Calculated properties

SrLaPd2P2 (P-3m1) was studied in DFT (r2SCAN), where its ω_p equals 3.69 eV, its rms electron group velocity at E_F equals 7.08 ×10⁵ m/s, its figure of merit ρ_0λ equals 26.2 ×10⁻¹⁶ Ω m², its minimum plasma frequency equals 0.57 eV, its highest plasma frequency ω_p in any direction equals 4.50 eV and its product of bulk resistivity and mean free path (ρ_0λ) along the optimal axis equals 17.6 ×10⁻¹⁶ Ω m². A chemically disordered alloy of SnTe0.1Se0.9 (No. 62) was studied in r2SCAN+rVV10, where its cell volume per atom equals 27.7 Å³/atom. Within DFT (r2SCAN), orthorhombic ordered Hf0.75Ti0.25Ir (No. 44) (-0.5% (100) biaxial strain) is found to have a cell volume per atom of 16.6 Å³/atom. tetragonal Hg3WN4 (No. 121) was studied in MACE-MPA-0 (machine-learned potential), where its bulk modulus B equals 104 GPa. Within r2SCANh, monoclinic CaV3O8 (No. 11) (remark: the magnetic order is undecided) is found to have a maximum local magnetic moment of 0.42 Bohr magnetons, a μ_0M_s of 0.08 T and an energy by which FM order is favored over the best competing order of 0.0 meV per magnetic atom. Within DFT (r2SCAN), the XPS Mg 2p signal of monoclinic ordered Mg0.125Zn0.875O (No. 8) (reference: magnesium, in space group 194) is found to have an electron binding energy with the valence band edge E_v taken as zero of 48.03 eV, a core-level binding energy shift of -1.47 eV, a core-level shift in the initial-state approximation of -3.57 eV and a final-state relaxation component of ΔBE of 2.10 eV. BaAgSi2 (Cmcm) was studied in DFT (r2SCAN), where its cell volume per atom equals 23.3 Å³/atom. amorphous As0.14Sb0.36Se0.5 was studied in r2SCAN+rVV10 (remark: a learned potential made the glass), where its mass density ρ_m equals 5.147 g/cm³, its Young modulus equals 19.241 GPa, its average coordination number Z equals 2.617, its bond length averaged over all bonds equals 2.624 angstrom and its formation energy per atom equals -0.119 eV atom⁻¹. orthorhombic V3MnRh4 (No. 26) was studied in DFT (r2SCAN), where its V 3d PDOS at E_F (states/eV/V atom) equals 0.92, its Mn 3d PDOS at E_F (states/eV/Mn atom) equals 0.36 and its Rh 4d PDOS at E_F (states/eV/Rh atom) equals 0.33. Within DFT (r2SCAN), orthorhombic ErNiGa (No. 62) is found to have a real part of the dielectric function at 633 nm of -2.8 and an imaginary part of the dielectric constant at a wavelength of 633 nm of 19. Within hybrid DFT (HSE06), BeZn2Se3 (Imm2) is found to have a computed E_g^dir of 3.108 eV. Within r2SCAN+U, monoclinic K3Sc2MoO6 (No. 12) is found to have a m_e*[100] of 0.99 m0, a conduction-band effective mass along b of 1.0 m0 and an out-of-plane (⊥ ab) electron effective mass m* of 17 m0. SrSF6 (C2/m) was studied in DFT-PBEsol, where its average distance from the S site to its 6 nearest neighbors equals 1.850 angstrom. Within HSE06+D3, Sr3Cr2O8 (R-3m) is found to have a ΔH_f of -2.52 eV atom⁻¹. SbO2 (Pnna) was studied in DFT (r2SCAN) (remark: has imaginary modes), where its largest imaginary phonon frequency equals -66 cm-1 and its maximum phonon wavenumber equals 826 cm-1. Within hybrid DFT (HSE06), InO (I4/mmm) is found to have a computed bandgap of 1.63 eV.